Computed values

| Compound | Symmetry | Case | Theory | Maximum persistent local moment μ_loc (one Cartesian component, paramagnetic DMFT) [μ_B] | Largest single-axis instantaneous local moment from dynamical mean-field theory [μ_B] |
|---|---|---|---|---|---|
| CrAlF6 | R-3, no. 148 | double counting: following, kelvin: 600 | PBEsol+DMFT at 600 K, paramagnetic | 2.9 | 3.03 |
| monoclinic NiNaO2 | - | double counting: following, kelvin: 600 | PBEsol+DMFT at 600 K, paramagnetic | 1.0 | 1.35 |